Calculated properties

1. TeOF₂ (space group P2₁, monoclinic): r²SCAN+rVV10 and r²SCAN elastic tensor component C44 30.7 GPa, elastic tensor component C55 11.6 GPa, elastic tensor component C66 44.5 GPa, elastic tensor component C15 5.4 GPa, elastic tensor component C25 -5.3 GPa, elastic tensor component C35 6.7 GPa
2. GaAl3As2Sb2 (space group R3m), neutral Ga-on-Sb antisite (next to 3 Al and 1 Ga), 32-atom cell, from the pure elements: PET-OMat-S (machine-learned potential) E_f 1.47 eV
3. VMnFeIn (space group F4̄3m, cubic): DFT-LDA D(E) averaged from about 0.2 eV below to about 0.2 eV above E_F 0.748 states/eV per atom, mean Fermi speed 1.827 10⁵ m/s, spin polarization P close to the Fermi level -72.79 %, largest atomic spin magnetic moment 0.744 μB
4. K₂CaTa₂O₇ (space group I4/mmm, tetragonal): r²SCAN shifted to the HSE06 gap RI at 589 nm (polarization ⊥ c) 1.95, refractive index along the c axis at 589 nm 2.01
5. Ca₂Zn₅Sn (space group Cmcm, orthorhombic): r2SCAN meta-GGA unscreened free-electron (Drude) plasma energy 3.89 eV, lowest unscreened intraband plasma energy over electric-field directions 3.38 eV, lowest bulk plasmon energy 12.10 eV, LSPR quality factor −ε′/ε″ (λ = 633 nm) 0.22, solar absorptance at zero transmittance 36 %, T_vis of a 10 nm film 25 %
6. ordered CdBr₀.₇₅Cl₁.₂₅ (space group Pm, monoclinic): r²SCAN+D3(BJ) m_e* 0.35 m₀
7. BaZnSi (space group P6̄m2, hexagonal): r2SCAN meta-GGA wavelength of the reflectance dip 560 nm, reflectance at the dip minimum 32 %
8. Ca₃In₂As₄ (space group Pnnm, orthorhombic), conduction electrons: HSE06 with spin–orbit coupling largest ratio of power factor to scattering time at room temperature with a thermopower of at least 100 μV/K in magnitude 1.2 ×10¹⁰ W/(m K² s)
9. MgZr₅ (space group Cmmm, orthorhombic): r2SCAN meta-GGA mean Bader atomic volume of magnesium 6.9 Å^3, mean Bader atomic volume of zirconium 26.0 Å^3
10. magnesium tetraborate (space group P6₁22, hexagonal): G0W0 from r²SCAN offset of the lowest direct bandgap above the fundamental bandgap in one-shot GW before excitonic corrections 0.01 eV
11. dititanium carbide (space group Pbcn, orthorhombic): r2SCAN meta-GGA heat of formation -0.73 eV per atom
12. SrCaGe (space group P-62m), (10-10) surface, 20.8 Å film: r²SCAN+D3(BJ) workfunction 2.16 eV
13. MoTe₂/ZnPS₃ bilayer: r²SCAN+rVV10 with HSE06 band edges (remark: this method failed a lab check: barrier for holes) valence band discontinuity ΔE_v (positive if higher in ZnPS₃) -1.694 eV
14. TiN(001) on top of KBr(001) (rock salt structure): r²SCAN+rVV10 with HSE06 band edges φ_Bn 1.38 eV
15. NiPS (space group P2₁/c, monoclinic): r2SCAN meta-GGA elastic tensor component C11 219 GPa, elastic tensor component C12 37.6 GPa, elastic tensor component C13 55.3 GPa, elastic tensor component C22 131 GPa, elastic tensor component C23 82.1 GPa, elastic tensor component C33 156 GPa
16. Sc₆Ni₁₆Si₇ (space group Fm3̄m, cubic): r2SCAN meta-GGA mean Bader atomic volume of scandium 10.8 Å^3, mean Bader atomic volume of nickel 13.2 Å^3, mean Bader atomic volume of silicon 12.8 Å^3